Simulation summary

Hg4 Mg1 S3 Te2 in R3m, rhombohedral by DFT-LDA -> unit cell volume (hexagonal axes) 840.3 Å³, number of formula units Z 3
C13H13AgN4O3S in P-1, triclinic by r²SCAN+rVV10 -> unit-cell volume (Z = 2) 688.1 Å³
Au2 C3 S3 in P-1, triclinic by DFT (PBEsol) -> unit cell volume (16 atoms) 277.0 Å³
Al4 Ga2 O10 in Pnnm, orthorhombic by DFT (r2SCAN) -> cell volume V 384.3 Å³, number of atoms in the cell 32
Mg3 O4 Sn1 in P-4m2, tetragonal by HSEsol+SOC -> unit cell volume (Z = 1) 105.8 Å³
Pb1 Ta2 in I4/mmm, tetragonal by hybrid DFT (HSE06) -> unit cell volume 117.7 Å³, number of formula units Z 2, volume per atom 19.62 Å³
CoCl$_2$·2H$_2$O in C2/m, monoclinic by r²SCAN+U+rVV10 -> unit-cell volume 212.8 Å³, number of atoms in the cell 18
Ag1 Ca1 Cl5 K2 in Cmc2$_1$, orthorhombic by r²SCAN+rVV10 -> cell volume 946.4 Å³, number of atoms in the cell 36
LuHTeSe in Pm by rVV10 -> unit cell volume (Z = 2) 209.4 Å³
Br1 Cl5 Cs2 Sn2 in Cm, monoclinic by DFT-LDA -> cell volume V 616.0 Å³, number of atoms in the cell 20
Mn1 Se2 Zn1 in P3m1, trigonal by DFT (r2SCAN) -> unit-cell volume (Z = 1) 95.60 Å³
Ag7 Li1 in Fm-3m, cubic by DFT (PBEsol) -> cell volume (Z = 4) 526.0 Å³, volume per atom 16.44 Å³
As1 Be2 Na2 P1 in C2/m, monoclinic by SCAN -> volume of the conventional unit cell 424.1 Å³, number of formula units Z 4, volume per atom 17.67 Å³
Sc2Mg2Ag2AuIn in P-4m2 by DFT (r2SCAN) -> volume of the unit cell 155.4 Å³, number of atoms in the cell 8
2H-VSe$_2$ by r²SCAN+rVV10 -> unit cell volume (Z = 2) 123.7 Å³, volume per atom 20.61 Å³
Hg4 Pb1 Se4 Te1 in Imm2, orthorhombic by DFT (PBEsol) -> unit-cell volume (20 atoms) 638.5 Å³